DFT results

Q: What does PET-MAD-S 1.6 (machine-learned potential) give for Ag4CdSb2 [R-3m, rhombohedral]?
A: The cell volume (hexagonal axes, Z = 3) is 457.2 Å³.